compound	space group	theory	remark	result
monoclinic Ca₄FeNi₂C₅	C2/m	MACE-MPA-0 (machine-learned potential)	not the ground state	cell volume V (Z = 2) 379.5 Å³; volume per atom 15.81 Å³
cubic perovskite SrFeO₃	Pm-3m	DFT-r2SCAN	-	cell volume V 56.15 Å³; number of atoms in the cell 5; volume per atom 11.23 Å³
rhombohedral Au₃Ag₂Sn	R32	DFT-r2SCAN	-	cell volume V (hexagonal axes, 18 atoms) 329.0 Å³
BaRh3Zn2	P6/mmm	r2SCAN+SOC	-	cell volume V 108.5 Å³; number of formula units Z 1; volume per atom 18.08 Å³
monoclinic Zr₂Ta₂C₃	C2/m	DFT-r2SCAN	-	cell volume V 191.1 Å³; number of formula units Z 2
Ti3TaNb2Mo3Al3	Cmm2	PET-OMAD-S (machine-learned potential)	-	cell volume V (Z = 2) 385.4 Å³
orthorhombic CsEuMo₂O₈	Pccm	DFT-r2SCAN	-	cell volume V (24 atoms) 395.5 Å³; volume per atom 16.48 Å³
monoclinic InGa₂AlP₂As₂	Cm	r2SCAN+SOC	-	cell volume V 365.2 Å³; number of formula units Z 2